{"compound": "VAsO2Cl", "space_group": "P21/m", "method": "r2SCAN+U", "formation energy from the elements [eV atom⁻¹]": -1.52}
{"compound": "CdBe4Te5 (cadmium beryllium telluride)", "space_group": "I-4m2", "system": "temperature: 300", "method": "Boltzmann equation in r2SCAN+rVV10", "r2SCAN BTE lattice thermal conductivity at room temperature, averaged over x, y and z [W m-1 K-1]": 10.92, "lattice thermal conductivity along the least conductive direction at room temperature (dispersion-corrected r2SCAN) [W m-1 K-1]": 5.25, "κ_lat anisotropy (most conductive over least conductive direction) at room temperature in r2SCAN with a dispersion correction": 2.6, "mean relative phonon linewidth at room temperature (dispersion-corrected r2SCAN) [%]": 0.6, "fractional contribution of intermode tunnelling to κ_ph at room temperature from the phonon Boltzmann equation in r2SCAN [%]": 0.75}
{"compound": "Hf-Co-Ni compound Hf2Co2Ni5", "space_group": "C2/m", "method": "r2SCAN", "ρλ figure of merit along the worst transport axis [×10⁻¹⁶ Ω m²]": 22.5}
{"compound": "stack of two Sr2FeO3Br monolayers", "method": "r2SCAN+rVV10", "separation energy per unit area [J/m2]": 0.32, "in-plane interlayer spring constant per unit area (k_∥) [GPa/nm]": 29.5, "spacing between the closest atomic planes of the two layers [Å]": 2.572}
{"compound": "monoclinic TaTe2", "space_group": "C2/m", "method": "r2SCAN+rVV10", "bulk elastic modulus [GPa]": 41}
{"compound": "Co-Pt-Cu compound Co3Pt4Cu5", "space_group": "P3m1", "method": "SevenNet-0 (machine-learned potential)", "lowest optical phonon frequency at Γ (imaginary shown as negative) [cm-1]": 12.33}
{"compound": "ε-GaSe", "system": "at 300 K", "method": "r2SCAN+rVV10", "median group speed of heat-carrying modes in the direction of best heat conduction [km s⁻¹]": 1.8, "median τ of heat-carrying phonons along the κ_max direction [ps]": 46}
{"compound": "Ni3Si2 (nickel silicide)", "space_group": "Cmcm", "system": "He(i)", "method": "r2SCAN", "binding energy of a single interstitial He atom [eV]": -2.44, "effective volume of one added helium atom [Å3]": 4.5, "difference in total cell magnetic moment (with minus without one interstitial He atom) [Bohr magnetons]": 0.00}
{"compound": "La-Pd-Au-Sn compound LaPdAuSn2", "space_group": "P4/nmm", "system": "+0.75% uniaxial strain along [110]", "method": "PET-MAD-S 1.6 (machine-learned potential)", "volume per atom [Å3/atom]": 23.4}
{"compound": "Sr-Pd-In-Sn compound Sr2Pd4InSn3", "space_group": "P-4m2", "method": "r2SCAN", "magnitude of the In quadrupole coupling constant [MHz]": 48.4, "position of the highest-frequency peak in the indium NQR spectrum [MHz]": 8.07}
{"compound": "PrAgSb2 (praseodymium silver antimonide)", "space_group": "P4/nmm", "method": "r2SCAN+rVV10", "antimony 5p occupation number per atom": 3.6, "barycentre of the filled part of the Sb 5p band referenced to the Fermi energy [eV]": -2.63}
{"compound": "Mn-Ir-Pd-Al compound MnIrPdAl", "space_group": "I-4m2", "method": "r2SCAN", "volume per atom [Å3/atom]": 14.1}
{"compound": "chalcopyrite CuInSe2", "space_group": "I-42d", "system": "Mg(In), in the growth that favours it most", "method": "r2SCAN with HSE06 band edges", "defect formation energy E^f for a mid-gap Fermi level [eV]": 0.32}
{"compound": "Ta-V-Mo compound Ta3VMo4", "space_group": "P4/mmm", "method": "r2SCAN", "unscreened Drude plasma frequency ħω_p [eV]": 7.59, "lowest of the three principal unscreened plasma energies [eV]": 7.08, "lowest plasmon energy [eV]": 11.69, "localised surface plasmon Q factor (−ε_1/ε_2) for 633 nm light": 0.10, "solar absorptance α_s (opaque) [%]": 34, "fraction of daylight transmitted by a 10-nm-thick film [%]": 21}
{"compound": "Sr2IrGa7", "space_group": "P-4m2", "method": "r2SCAN", "lightness in the CIE L*a*b* color space": 82, "redness (a*)": -2, "CIELAB b*": 4, "CIELAB chroma": 4}
{"compound": "Mo2Fe3Co", "space_group": "P63/mmc", "method": "r2SCAN", "formation energy from the elements [eV atom⁻¹]": 0.11}